InYK₂O₄ (P2/m, monoclinic) by vdW-DF-cx => unit cell volume (8 atoms) 121.6 Å³, volume per atom 15.21 Å³
EuIr2P2 (P3221) by r2SCAN => cell volume 273.4 Å³, number of atoms in the cell 15, volume per atom 18.23 Å³
NbZrPbBaO₆ (P4₂/mmc, tetragonal) by PBEsol => unit cell volume (20 atoms) 277.9 Å³
Bi₃CsSe₅ (Pnma, orthorhombic) by rVV10 => unit-cell volume (36 atoms) 1208 Å³, volume per atom 33.55 Å³
In₂NaAgTe₄ (Amm2, orthorhombic) by BEEF-vdW => cell volume 607.6 Å³, number of formula units Z 2
silver tetrafluoroaurate (I4/mcm, tetragonal) by vdW-DF3-opt2 => unit cell volume 355.9 Å³, number of formula units Z 4
ReFeCaO₆ (Pc, monoclinic) by PBE+U => volume of the unit cell (Z = 2) 224.3 Å³, volume per atom 12.46 Å³
CsAuSnSe3 (C2/m) by r2SCAN+rVV10 => conventional cell volume 797.3 Å³, number of formula units Z 4
TiNbSi₂ (Cmmm, orthorhombic) by PBE => unit cell volume 122.8 Å³, number of atoms in the cell 8
TlKI₂ (C2/m, monoclinic) by PBEsol (remark: doubtful: it relaxed to a cell whose proportions differ from the given one's by over 8%) => conventional cell volume 337.5 Å³, number of atoms in the cell 8
TiRhPtIn (I-4m2) by r2SCAN => volume of the conventional unit cell 126.8 Å³, number of atoms in the cell 8
CuSrAs (P6̄m2, hexagonal) by HSE06 => unit cell volume 68.20 Å³, number of formula units Z 1